## In3Sb2As [I4/mmm]
PET-OMat-S (machine-learned potential) results
volume of the conventional unit cell (Z = 2): 328.1 Å³

## FeGaCl5 [C2/c]
r2SCAN+U+rVV10 results
cell volume: 706.2 Å³
number of formula units Z: 4

## xenon(II) chloride [#139]
HSE06+D3 results
unit cell volume (6 atoms): 305.8 Å³

## Co3ScC [#194]
r²SCAN results
volume of the unit cell (Z = 4): 223.2 Å³
volume per atom: 11.16 Å³

## LaC [#139]
r2SCAN+rVV10 results
unit cell volume (Z = 2): 80.84 Å³

## ordered CsSr0.5Ca0.5Br3 [#225]
MS0 results
unit cell volume (40 atoms): 1618 Å³

## MoRu [#166]
GGA-PBEsol results
unit cell volume (hexagonal axes): 86.14 Å³
number of atoms in the cell: 6

## La2Sr2O2S3 [#12]
MACE-MPA-0+D3(BJ) (machine-learned potential) results
volume of the conventional unit cell (18 atoms): 437.0 Å³

## CuCo [#74]
MEAM (force field) results
unit cell volume: 186.2 Å³
number of atoms in the cell: 16

## ZnCu2SiSe3S [#8]
r²SCAN results
volume of the unit cell: 324.2 Å³
number of formula units Z: 2
volume per atom: 20.26 Å³

## CrCd2Ge2 [#44]
GGA-PBEsol results
remark: doubtful
unit cell volume: 206.0 Å³
number of atoms in the cell: 10

## CuCo2O4 [I41/amd]
r2SCAN+U results
unit cell volume (28 atoms): 257.0 Å³
volume per atom: 9.180 Å³